r²SCAN run on yttrium monoiodide (YI) (P-6m2) finished: conventional cell volume = 58.72 Å³, number of formula units Z = 1
r²SCAN+rVV10 run on C4H10ClN (Pnma) finished: cell volume = 565.1 Å³, number of atoms in the cell = 64
r²SCAN run on LaSc2Al3 (P4/mmm) finished: cell volume V (Z = 1) = 131.0 Å³
PBE+D3(BJ) run on 4H-silicon carbide finished: unit-cell volume (Z = 4) = 82.62 Å³, volume per atom = 10.33 Å³
GGA-PBE run on wulfenite (PbMoO4) (I41/a) finished: volume of the unit cell (24 atoms) = 373.7 Å³, volume per atom = 15.57 Å³
GGA-PBE run on NaLi4F5 (C2/m) finished: unit cell volume (20 atoms) = 189.2 Å³
HSE run on Bi14O20(SO4) (Cm) finished: cell volume V = 1336 Å³, number of formula units Z = 2
GGA-PBEsol run on Mg3Hg3Se5Te (C2/m) finished: unit cell volume (Z = 2) = 544.9 Å³